Computed values

Q: What does DFT (r2SCAN) give for MnRhTiSe4 [Cm, no. 8] (at 300 K)?
A: The cubic anharmonic force as a percentage of the harmonic force at classical thermal displacements is 21, the percentage contribution of four-phonon processes to the scattering of heat-carrying phonons is 4 and the coherence contribution to lattice thermal conductivity in percent is 11.

Task: estimate the DFT (r2SCAN) result for PtBe5 [F-43m] (at 600 K).
Answer: cubic anharmonic force as a percentage of the harmonic force at classical thermal displacements 18, percentage contribution of four-phonon processes to the scattering of heat-carrying phonons 10 and coherence contribution to lattice thermal conductivity in percent 7

Q: What does DFT (r2SCAN) give for Sm2Ta2O7Cl2 [C2/m, no. 12] (at 300 K)?
A: The cubic anharmonic force as a percentage of the harmonic force at classical thermal displacements is 13, the percentage contribution of four-phonon processes to the scattering of heat-carrying phonons is 5 and the coherence contribution to lattice thermal conductivity in percent is 6.

Task: estimate the r²SCAN+U result for SrMo3O6(PO4)2 [P21/m] (at 600 K).
Answer: cubic anharmonic force as a percentage of the harmonic force at classical thermal displacements 20

Q: What does DFT (r2SCAN) give for Mg2HfZrN4 [P2/m] (at 600 K)?
A: The cubic anharmonic force as a percentage of the harmonic force at classical thermal displacements is 15, the percentage contribution of four-phonon processes to the scattering of heat-carrying phonons is 12 and the coherence contribution to lattice thermal conductivity in percent is 9.

Task: estimate the r²SCAN+U result for Ca2Mo3O8 [P63mc, no. 186] (at 300 K).
Answer: cubic anharmonic force as a percentage of the harmonic force at classical thermal displacements 16, percentage contribution of four-phonon processes to the scattering of heat-carrying phonons 6 and coherence contribution to lattice thermal conductivity in percent 7

Task: estimate the DFT (r2SCAN) result for Cu3AsS4 [Pmn21, no. 31] (at 300 K).
Answer: cubic anharmonic force as a percentage of the harmonic force at classical thermal displacements 24, percentage contribution of four-phonon processes to the scattering of heat-carrying phonons 11 and coherence contribution to lattice thermal conductivity in percent 4

Task: estimate the DFT (r2SCAN) result for AlSnO(BO3) [Pnma, no. 62] (at 300 K).
Answer: cubic anharmonic force as a percentage of the harmonic force at classical thermal displacements 12, percentage contribution of four-phonon processes to the scattering of heat-carrying phonons 4 and coherence contribution to lattice thermal conductivity in percent 6

Task: estimate the r²SCAN+U+rVV10 result for VNICl3 [P-1] (at 300 K).
Answer: cubic anharmonic force as a percentage of the harmonic force at classical thermal displacements 16, percentage contribution of four-phonon processes to the scattering of heat-carrying phonons 11 and coherence contribution to lattice thermal conductivity in percent 9

Task: estimate the DFT (r2SCAN) result for BaSiN2 [Cmce, no. 64] (at 600 K).
Answer: cubic anharmonic force as a percentage of the harmonic force at classical thermal displacements 18, percentage contribution of four-phonon processes to the scattering of heat-carrying phonons 10 and coherence contribution to lattice thermal conductivity in percent 9

Task: estimate the DFT (r2SCAN) result for SrSnGeO5 [C2/c] (at 300 K).
Answer: cubic anharmonic force as a percentage of the harmonic force at classical thermal displacements 15, percentage contribution of four-phonon processes to the scattering of heat-carrying phonons 12 and coherence contribution to lattice thermal conductivity in percent 10

Task: estimate the DFT (r2SCAN) result for geikielite (MgTiO3) [R-3, no. 148] (at 300 K).
Answer: cubic anharmonic force as a percentage of the harmonic force at classical thermal displacements 14, percentage contribution of four-phonon processes to the scattering of heat-carrying phonons 4 and coherence contribution to lattice thermal conductivity in percent 5

Task: estimate the DFT (r2SCAN) result for Rb2HgO2 [I4/mmm, no. 139] (at 300 K).
Answer: cubic anharmonic force as a percentage of the harmonic force at classical thermal displacements 24, percentage contribution of four-phonon processes to the scattering of heat-carrying phonons 15 and coherence contribution to lattice thermal conductivity in percent 6

Task: estimate the DFT (r2SCAN) result for monoclinic Sr2CdWO6 (at 300 K).
Answer: cubic anharmonic force as a percentage of the harmonic force at classical thermal displacements 16, percentage contribution of four-phonon processes to the scattering of heat-carrying phonons 10 and coherence contribution to lattice thermal conductivity in percent 18

Task: estimate the DFT (r2SCAN) result for HfSnO4 [Cmmm] (at 600 K).
Answer: cubic anharmonic force as a percentage of the harmonic force at classical thermal displacements 19, percentage contribution of four-phonon processes to the scattering of heat-carrying phonons 7 and coherence contribution to lattice thermal conductivity in percent 3

Q: What does DFT (r2SCAN) give for Sc2(TeO3)3 [P63/m, no. 176] (at 600 K)?
A: The cubic anharmonic force as a percentage of the harmonic force at classical thermal displacements is 23, the percentage contribution of four-phonon processes to the scattering of heat-carrying phonons is 27 and the coherence contribution to lattice thermal conductivity in percent is 41.

Task: estimate the DFT (r2SCAN) result for Cu2ZnO4 [I41/a, no. 88] (at 300 K).
Answer: cubic anharmonic force as a percentage of the harmonic force at classical thermal displacements 16, percentage contribution of four-phonon processes to the scattering of heat-carrying phonons 6 and coherence contribution to lattice thermal conductivity in percent 4

Q: What does DFT (r2SCAN) give for PdAlCrO6 [P42nm, no. 102] (at 600 K)?
A: The cubic anharmonic force as a percentage of the harmonic force at classical thermal displacements is 17, the percentage contribution of four-phonon processes to the scattering of heat-carrying phonons is 5 and the coherence contribution to lattice thermal conductivity in percent is 6.

Task: estimate the DFT (r2SCAN) result for Y5Ge3 [P63/mcm, no. 193] (at 300 K).
Answer: cubic anharmonic force as a percentage of the harmonic force at classical thermal displacements 15, percentage contribution of four-phonon processes to the scattering of heat-carrying phonons 10 and coherence contribution to lattice thermal conductivity in percent 6

Task: estimate the DFT (r2SCAN) result for Zn4Ta2O9 [P-3c1, no. 165] (at 300 K).
Answer: cubic anharmonic force as a percentage of the harmonic force at classical thermal displacements 16, percentage contribution of four-phonon processes to the scattering of heat-carrying phonons 17 and coherence contribution to lattice thermal conductivity in percent 23